Task: estimate the r²SCAN+rVV10 result for InSiSe3 [No. 162].
Answer: vibrational free energy (50 K) 33 meV/atom, vibrational free energy (100 K) 28 meV/atom, vibrational free energy (200 K) 8 meV/atom, vibrational free energy (298 K) -24 meV/atom, vibrational free energy (600 K) -162 meV/atom and vibrational free energy (1000 K) -403 meV/atom

Q: What does HSE06 hybrid DFT give for Ti2O3(HF)(OH)F·2H2O [No. 2]?
A: The calculated band gap is 4.3 eV.

Task: estimate the r2SCAN meta-GGA result for CaCu3Ga2Ta2O12 [No. 201].
Answer: sizes of spin moments (with spin-orbit coupling, Cu) 0.66 μB

Task: estimate the r2SCAN meta-GGA result for In2(CN2)3 [No. 167].
Answer: calculated least direct gap 2.63 eV